defect chalcopyrite HgGa2Se4 (I-4); HSE06 + spin-orbit coupling; undoped Seebeck coefficient with scattering by density of states (900 K) -988 μV/K
Bi2Se2S (#71); HSE06 + spin-orbit coupling; undoped Seebeck coefficient with scattering by density of states (300 K) -113 μV/K; undoped Seebeck coefficient with scattering by density of states (600 K) -104 μV/K; undoped Seebeck coefficient with scattering by density of states (900 K) -87 μV/K